DFT results

compound & symmetry & method & NN H–O separation [Å] & NN P–O separation [Å] & NN K–O separation [Å] \\
\hline
K(H₃PO₄)(H₂PO₄) & P2₁/c, #14 & r2SCAN meta-GGA & 1.00 & 1.51 & 2.72 \\